Simulation summary

1. NiCo<sub>2</sub>Pt<sub>6</sub>Mg<sub>3</sub> [C2/m, monoclinic]: MACE-MPA-0 (machine-learned potential) formation enthalpy -0.44 eV atom⁻¹
2. SnPt<sub>2</sub>Ge [P-6m2, hexagonal]: DFT-r2SCAN formation enthalpy -0.48 eV atom⁻¹
3. antiperovskite AlLu<sub>3</sub>C [Pm-3m, cubic]: DFT-r2SCAN formation enthalpy -0.58 eV atom⁻¹
4. AlMg<sub>2</sub>AgTe<sub>4</sub> [I-42m, tetragonal]: r2SCAN+rVV10 formation enthalpy -0.71 eV atom⁻¹
5. RhYB<sub>4</sub> [I4/mmm, tetragonal]: DFT-r2SCAN formation enthalpy -0.68 eV atom⁻¹
6. Y<sub>x</sub>La<sub>1−x</sub>OF (x = 0.238) [P4/nmm, tetragonal], substitutionally disordered alloy: DFT-r2SCAN formation enthalpy -4.15 eV atom⁻¹
7. RuPrGe [P4/nmm, tetragonal]: DFT-r2SCAN formation enthalpy -0.71 eV atom⁻¹
8. Cd<sub>2</sub>Mg<sub>2</sub>Sr [I4/mmm, tetragonal]: MS-PBEl formation enthalpy -0.24 eV atom⁻¹
9. W<sub>2</sub>GaNaO<sub>8</sub> [P2/c, monoclinic]: DFT-r2SCAN formation enthalpy -2.29 eV atom⁻¹
10. Cu<sub>3</sub>AsSe<sub>4</sub> [P-43m, cubic]: DFT-HSE06 (remark: doubtful: it includes the strain energy of another functional's geometry) formation enthalpy -0.21 eV atom⁻¹ [experiment: Cu3AsSe4 (I-42m): formation enthalpy -0.2037 eV/atom (298 K, EMF)]
11. Sr<sub>2</sub>Sb<sub>5</sub>As [Cm, monoclinic]: DFT-r2SCAN formation enthalpy -0.56 eV atom⁻¹
12. HgCd<sub>4</sub>S<sub>4</sub>Te [Imm2, orthorhombic]: DFT-HSE06 formation enthalpy -0.62 eV atom⁻¹
13. CuCa<sub>2</sub>P<sub>2</sub> [C2/m, monoclinic]: DFT-r2SCAN formation enthalpy -1.04 eV atom⁻¹
14. AlInCu<sub>2</sub>Se<sub>4</sub> [Ama2, orthorhombic]: DFT (LDA) (remark: doubtful: it includes the strain energy of another functional's geometry) formation enthalpy -0.47 eV atom⁻¹
15. RhHfAs [Pnma, orthorhombic]: DFT-r2SCAN formation enthalpy -1.06 eV atom⁻¹
16. Mo<sub>2</sub>W<sub>2</sub>SeTe<sub>7</sub> [P3m1, trigonal]: SevenNet-l3i5 (machine-learned potential) (remark: doubtful: it includes the strain energy of another functional's geometry) formation enthalpy -0.24 eV atom⁻¹